First-principles data

PBEsol+DMFT run on orthorhombic FeB (space group Cmcm, No. 63), +1.5% uniaxial strain along [010], other dimensions held finished: electronic specific heat coefficient Cel/T = 23.16 mJ/(mol K²); vs observed: unstrained FeB (Pnma): Sommerfeld coefficient 10.33 mJ/(mol K²)
DFT-r2SCAN run on tetragonal Hf3TaRu2 (space group P4/mmm, No. 123) finished: energy above the ground-state hull = 52 meV per atom, cohesive energy (E_coh) = 7.13 eV/atom, D(EF) = 0.65 per eV per atom, band value of the electronic specific heat coefficient = 9.18 mJ/(mol K²), volumetric mass density = 14.22 g/cc, ΔHf (incl. SOC) = -0.534 eV/atom
DFT-r2SCAN run on CaPd6Au2 (space group P42/mnm) finished: energy above the ground-state hull = 15 meV per atom, cohesive energy (E_coh) = 4.03 eV/atom, D(EF) = 0.77 per eV per atom, band value of the electronic specific heat coefficient = 16.20 mJ/(mol K²), volumetric mass density = 12.07 g/cc, ΔHf (incl. SOC) = -0.307 eV/atom
DFT-r2SCAN run on cubic Na2TcO4 (space group Fd-3m, No. 227) finished: energy above the ground-state hull = 0.0 meV per atom, cohesive energy (E_coh) = 4.61 eV/atom, D(EF) = 0.39 per eV per atom, band value of the electronic specific heat coefficient = 6.44 mJ/(mol K²), volumetric mass density = 3.73 g/cc
DFT-r2SCAN run on orthorhombic CaCe2RhPt2Pb3 (space group Amm2, No. 38) finished: energy above the ground-state hull = 0.0 meV per atom, cohesive energy (E_coh) = 4.79 eV/atom, D(EF) = 0.83 per eV per atom, band value of the electronic specific heat coefficient = 17.55 mJ/(mol K²), volumetric mass density = 11.25 g/cc, ΔHf (incl. SOC) = -0.849 eV/atom
DFT-r2SCAN run on La6Ni2Al (space group Immm) finished: energy above the ground-state hull = 10 meV per atom, cohesive energy (E_coh) = 4.30 eV/atom, D(EF) = 0.77 per eV per atom, band value of the electronic specific heat coefficient = 16.29 mJ/(mol K²), volumetric mass density = 6.22 g/cc
PBEsol+DMFT run on PtCuO2 (space group R-3m) finished: electronic specific heat coefficient Cel/T = 15.348 mJ/(mol K²)
DFT-r2SCAN run on tetragonal Y2PdCu4Ga3 (space group P-4m2, No. 115) finished: energy above the ground-state hull = 76 meV per atom, cohesive energy (E_coh) = 4.10 eV/atom, D(EF) = 0.54 per eV per atom, band value of the electronic specific heat coefficient = 12.8 mJ/(mol K²), volumetric mass density = 7.37 g/cc
r2SCAN+U run on hexagonal RbCr3F9 (space group P6/mmm, No. 191) finished: energy above the ground-state hull = 3 meV per atom, D(EF) = 0.10 per eV per atom, band value of the electronic specific heat coefficient = 3.1 mJ/(mol K²), volumetric mass density = 3.67 g/cc
DFT-r2SCAN run on trigonal BiAlTeO6 (space group P312, No. 149) finished: vibrational contribution to the entropy at 50 K = 13.5 J/(mol K), vibrational contribution to the entropy at 100 K = 42.3 J/(mol K), vibrational contribution to the entropy at 200 K = 105.3 J/(mol K), vibrational contribution to the entropy at 298 K = 162.9 J/(mol K), vibrational contribution to the entropy at 600 K = 293.4 J/(mol K), vibrational contribution to the entropy at 1000 K = 401.4 J/(mol K)
PBEsol+DMFT run on cubic VMnFeGa (space group F-43m, No. 216), +3.6% uniaxial strain along [111] finished: electronic specific heat coefficient Cel/T = 18.932 mJ/(mol K²)
DFT-r2SCAN run on orthorhombic TbOsB4 (space group Pbam, No. 55) (remark: 4f levels left out) finished: energy above the ground-state hull = 0.0 meV per atom, D(EF) = 0.13 per eV per atom, band value of the electronic specific heat coefficient = 1.92 mJ/(mol K²), volumetric mass density = 10.59 g/cc, ΔHf (incl. SOC) = -0.634 eV/atom
DFT-r2SCAN run on hexagonal CaEu2Ag3Pb3 (space group P-6m2, No. 187) finished: energy above the ground-state hull = 0.0 meV per atom, cohesive energy (E_coh) = 3.11 eV/atom, D(EF) = 0.52 per eV per atom, band value of the electronic specific heat coefficient = 11.07 mJ/(mol K²), volumetric mass density = 8.90 g/cc, ΔHf (incl. SOC) = -0.509 eV/atom
DFT-r2SCAN run on monoclinic Cu3AsSe3S (space group Cm, No. 8) finished: energy above the ground-state hull = 13 meV per atom, cohesive energy (E_coh) = 3.35 eV/atom, D(EF) = 0.20 per eV per atom, band value of the electronic specific heat coefficient = 3.68 mJ/(mol K²), volumetric mass density = 5.40 g/cc
PBEsol+DMFT run on L12 VIr3 finished: electronic specific heat coefficient Cel/T = 5.560 mJ/(mol K²)
DFT-r2SCAN run on tetragonal CoNi4Zn3 (space group P4/mmm, No. 123) finished: energy above the ground-state hull = 33 meV per atom, cohesive energy (E_coh) = 3.63 eV/atom, D(EF) = 0.47 per eV per atom, band value of the electronic specific heat coefficient = 8.88 mJ/(mol K²), volumetric mass density = 8.95 g/cc
r2SCAN+rVV10 run on monoclinic Ba4GeBr3 (space group P2/c, No. 13) finished: energy above the ground-state hull = 0.0 meV per atom, cohesive energy (E_coh) = 3.87 eV/atom, D(EF) = 0.35 per eV per atom, band value of the electronic specific heat coefficient = 6.64 mJ/(mol K²), volumetric mass density = 4.77 g/cc
DFT-r2SCAN run on CeCoOSe2 (space group C2/m) finished: energy above the ground-state hull = 66 meV per atom, cohesive energy (E_coh) = 5.11 eV/atom, D(EF) = 0.55 per eV per atom, band value of the electronic specific heat coefficient = 6.50 mJ/(mol K²), volumetric mass density = 7.07 g/cc
DFT-PBEsol run on scheelite-type ZrGeO4, at 10 GPa finished: lowest zone-center optical phonon frequency (negative if imaginary) = 162.5 1/cm, coefficient of linear expansion at 300 K averaged over the three principal axes = 3.189 ppm/K, Grüneisen parameter at 300 K = 0.870, constant-pressure heat capacity (Cp) at 300 K = 105.72 J/(mol K), entropy at 298.15 K = 92.34 J/(mol K)
DFT-PBEsol run on trigonal Ba2SrS3 (space group P-3m1, No. 164) finished: entropy at 298.15 K = 226.56 J/(mol K), ⟨ε∞⟩ = 4.987, polarization-averaged long-wavelength refractive index = 2.233, signed birefringence (nε − nω) = 0.004
DFT-r2SCAN run on orthorhombic La2Ni2Zn (space group Immm, No. 71) finished: energy above the ground-state hull = 3 meV per atom, cohesive energy (E_coh) = 4.05 eV/atom, D(EF) = 0.77 per eV per atom, band value of the electronic specific heat coefficient = 9.10 mJ/(mol K²), volumetric mass density = 7.52 g/cc
DFT-r2SCAN run on Cu2SnSeS2 (space group Cmc21) finished: vibrational contribution to the entropy at 50 K = 30.0 J/(mol K), vibrational contribution to the entropy at 100 K = 80.4 J/(mol K), vibrational contribution to the entropy at 200 K = 159.0 J/(mol K), vibrational contribution to the entropy at 298 K = 213.0 J/(mol K), vibrational contribution to the entropy at 600 K = 313.8 J/(mol K), vibrational contribution to the entropy at 1000 K = 389.4 J/(mol K)
r2SCAN+U run on trigonal Ba2NiFe10Sn2O22 (space group P-3m1, No. 164) finished: vibrational contribution to the entropy at 50 K = 41 J/(mol K), vibrational contribution to the entropy at 100 K = 163 J/(mol K), vibrational contribution to the entropy at 200 K = 451 J/(mol K), vibrational contribution to the entropy at 298 K = 710 J/(mol K), vibrational contribution to the entropy at 600 K = 1269 J/(mol K), vibrational contribution to the entropy at 1000 K = 1720 J/(mol K)
DFT-r2SCAN run on non-crystalline Ni83N17 (at.%) (remark: a learned potential made the glass; some cells are partly ordered) finished: phonon entropy at 300 K = 3.40 k_B per atom, E_ZPE = 45.4 meV per atom
DFT-r2SCAN run on Fe9Rh7 (space group Pm-3m) finished: energy above the ground-state hull = 0.0 meV per atom, cohesive energy (E_coh) = 5.23 eV/atom, D(EF) = 0.61 per eV per atom, band value of the electronic specific heat coefficient = 23.0 mJ/(mol K²), volumetric mass density = 9.59 g/cc
r2SCAN+U run on tetragonal FeHfSbO6 (space group P4_2nm, No. 102) finished: vibrational contribution to the entropy at 50 K = 8.1 J/(mol K), vibrational contribution to the entropy at 100 K = 36.0 J/(mol K), vibrational contribution to the entropy at 200 K = 101.7 J/(mol K), vibrational contribution to the entropy at 298 K = 162.0 J/(mol K), vibrational contribution to the entropy at 600 K = 295.2 J/(mol K), vibrational contribution to the entropy at 1000 K = 404.1 J/(mol K)
DFT-r2SCAN run on YNi2Al3 (space group P6/mmm) finished: energy above the ground-state hull = 25 meV per atom, cohesive energy (E_coh) = 4.70 eV/atom, D(EF) = 0.47 per eV per atom, band value of the electronic specific heat coefficient = 6.72 mJ/(mol K²), volumetric mass density = 5.07 g/cc
DFT-r2SCAN run on PuNi3 (space group R-3m) finished: cohesive energy (E_coh) = 4.55 eV/atom, D(EF) = 1.14 per eV per atom, band value of the electronic specific heat coefficient = 10.76 mJ/(mol K²), volumetric mass density = 12.43 g/cc, ΔHf (incl. SOC) = -0.287 eV/atom; vs observed: density 11.8 g/cm³ (PuNi3 type, rhombohedral, X-ray)
r2SCAN+rVV10 run on cubic SrAu2Bi (space group Fm-3m, No. 225) finished: energy above the ground-state hull = 133 meV per atom, cohesive energy (E_coh) = 3.53 eV/atom, D(EF) = 0.51 per eV per atom, band value of the electronic specific heat coefficient = 4.84 mJ/(mol K²), volumetric mass density = 11.76 g/cc, ΔHf (incl. SOC) = -0.471 eV/atom
DFT-r2SCAN run on Ba5SrCa2 (space group Cmcm) finished: energy above the ground-state hull = 63 meV per atom, cohesive energy (E_coh) = 1.97 eV/atom, D(EF) = 0.92 per eV per atom, band value of the electronic specific heat coefficient = 17.36 mJ/(mol K²), volumetric mass density = 2.93 g/cc
DFT-r2SCAN run on cubic Ti4Fe7Ge6 (space group Im-3m, No. 229) finished: energy above the ground-state hull = 103 meV per atom, cohesive energy (E_coh) = 4.67 eV/atom, D(EF) = 0.53 per eV per atom, band value of the electronic specific heat coefficient = 21.1 mJ/(mol K²), volumetric mass density = 7.25 g/cc
DFT-r2SCAN run on Ti5TaCo6 (space group Immm) finished: energy above the ground-state hull = 9 meV per atom, cohesive energy (E_coh) = 5.34 eV/atom, D(EF) = 0.63 per eV per atom, band value of the electronic specific heat coefficient = 17.9 mJ/(mol K²), volumetric mass density = 7.92 g/cc, ΔHf (incl. SOC) = -0.367 eV/atom